Computed values

crystal; symmetry; theory; result
rhombohedral Sc3HfAl8; R3m, no. 160; DFT-r2SCAN; "ΔE_hull 2 meV per atom; cohesive energy 4.46 eV/atom; DOS at the Fermi level 0.39 per eV per atom; bare Sommerfeld coefficient 11.0 mJ/(mol K²); mass density 4.13 g/cm3; formation energy E_f calculated with spin–orbit coupling (SOC) -0.523 eV/atom"
tetragonal V5Fe; P4/mmm, no. 123; PBEsol+DMFT; Sommerfeld constant 19.020 mJ/(mol K²)